Simulation summary

formula, space group, system, functional, remark, result
BAs0.036N0.964, P63/mmc, random alloy, HSE06, "The cell didn't keep the structure that is given, since its atoms moved up to 1.1 Å from their sites and the atoms of one kind of site moved 0.17 Å together, so its values are those of a distorted form", computed band gap with SOC 4.65 eV
SnInHf4B2, P-6m2, -, r2SCAN, -, computed band gap with SOC 0.00 eV
Pb3NiHo5, P63/mcm, -, r2SCAN, 4f levels left out, computed band gap with SOC 0.00 eV
YbAgS2, I41/amd, -, r2SCAN, -, computed band gap with SOC 0.00 eV
KLuCu2Sb2, P-3m1, -, HSE06, -, computed band gap with SOC 0.00 eV
Zn0.5Mg0.5WO4, P2/c, random alloy, HSE06, -, computed band gap with SOC 4.61 eV; computed minimum direct energy gap 4.68 eV; computed band gap bowing parameter 0.14 eV
AuRhSnSe3, Cmcm, -, r2SCAN, -, computed band gap with SOC 0.00 eV
SnAu2Sr5, I4/mcm, -, r2SCAN, -, computed band gap with SOC 0.00 eV